Computed values

Ta2TiWSi4 (Pmm2) by optB86b-vdW -> volume of the conventional unit cell 123.0 Å³, number of atoms in the cell 8
BaCr3O6 (C2/m) by PBE+U -> conventional cell volume 473.6 Å³, number of atoms in the cell 40, volume per atom 11.84 Å³